1. β-AgVO3 (space group Cm): an optimally tuned hybrid (PBE-based) tuned share of exact exchange at short range 37.9 %, spread of the Wannier function that it's tuned on 0.86 Å²
2. Zn3Si2O7 (space group P21, monoclinic): an optimally tuned hybrid (PBE-based) tuned share of exact exchange at short range 33.5 %, spread of the Wannier function that it's tuned on 0.82 Å²